Calculated properties

Fe2PtAlC (P4/mmm) | PET-OMat-S (machine-learned potential) | bulk modulus B_0 174 GPa
RbMnAcBr6 (P-31c) | r2SCAN+U+rVV10 | d_NN(Mn–Br) 2.71 angstrom | d_NN(Ac–Br) 3.04 angstrom | d_NN(Rb–Br) 3.37 angstrom
BaZnSn2S6 (C2/c) | r2SCAN+rVV10 | d_NN(Zn–S) 2.32 angstrom | d_NN(Sn–S) 2.38 angstrom | d_NN(Ba–S) 3.16 angstrom
a-TiO2/4H-SiC interface | dielectric-dependent PBE0 (remark: a learned potential made the glass) | theoretical forbidden gap width of the dielectric 4.660 eV
HgZn4Te5 (Imm2), (100) surface, 8.7 Å thick | HSE | surface electron affinity χ 3.39 eV
FrKCl2 (R-3m) | HSE (remark: without LO-TO splitting) | highest-frequency Γ mode without LO–TO splitting 140 cm^-1
ZrFe2Si2 (I4/mmm) | r²SCAN | net magnetization 0.00 Bohr magnetons per atom
Mn2RhS4 (C2/m) | r2SCAN+SOC | magnetocrystalline anisotropy energy per unit volume 0.14 MJ/m³ | E_MAE 0.052 meV per magnetic atom
Sr3Al3Si2 (Cmcm) | r²SCAN | abs. cross section per particle volume (small sphere in water, 400–700 nm) 15 μm²/μm³ | abs. cross section per particle volume (small sphere in water, 700–1350 nm) 6.4 μm²/μm³
LaCuO2 (P63/mmc) | rev-vdW-DF2 | electron band mass 0.97 m₀
ZrTa5C6 (C2/m) | r²SCAN | formation enthalpy -0.76 eV atom⁻¹
BaAgAlF6 (P312), at 3 gigapascals | LDA | electron band mass 0.59 m₀
NaSrTiF6 (P212121) | r2SCAN+U | d_NN(Ti–F) 1.93 angstrom | d_NN(Na–F) 2.24 angstrom | d_NN(Sr–F) 2.38 angstrom
MoO2 (Pnma) | r2SCAN+U | formation enthalpy -1.97 eV atom⁻¹ [measured: MoO2 (P21/c): formation enthalpy = -588.9 kJ/mol (298 K)]
C10H10O4 (P-1) | r2SCAN+rVV10 | energy above the convex hull 326 meV per atom | cohesive energy 4.89 eV atom⁻¹ | mass density 1.43 g/cm^3
a-Ca0.8Si0.2O1.2/gallium nitride interface | r2SCAN with hybrid band edges (remark: a learned potential made the glass; this method failed a lab check: barrier for electrons) | CBM of Ca0.8Si0.2O1.2 relative to GaN 1.826 eV
Na2CdBr2Cl2 (Cmmm) | HSE | theoretical minimum direct energy gap 4.43 eV | theoretical E_g^SOC 4.35 eV
MgAgAu2Zn (P21/m) | r²SCAN | Ag 4d PDOS at E_F (states/eV/Ag atom) 0.034 | Au 5d PDOS at E_F (states/eV/Au atom) 0.050 | Zn 3d PDOS at E_F (states/eV/Zn atom) 0.004
Nb4Cu (Fmmm), in the Nb4Au lattice | GGA-PBEsol | lowest zone-centre optic mode frequency (negative when imaginary) 63.45 cm^-1
AgCd2AlS4 (I-42m) | GGA-PBEsol | mean atomic volume 22.7 Å^3/atom
Gd2B5 (P21/c) | r²SCAN | ε_2^inter(3 eV) 9.9 | ε_2^inter(5 eV) 7.5
HfSn2O4 (P42/mbc) | r2SCAN+rVV10 | formation enthalpy -2.40 eV atom⁻¹
Cu2ScAlO4 (P-3m1) | r²SCAN | d_NN(Cu–O) 1.83 angstrom | d_NN(Al–O) 1.97 angstrom | d_NN(Sc–O) 2.06 angstrom
rutile TiO2, v_Ti–Nb_Ti pair | HSE (remark: sensitive to the host's soft mode; the host may rearrange around Nb_Ti–v_Ti(0); the host may rearrange around v_Ti(0)) | E_b (neutral defects, positive if bound) 2.01 eV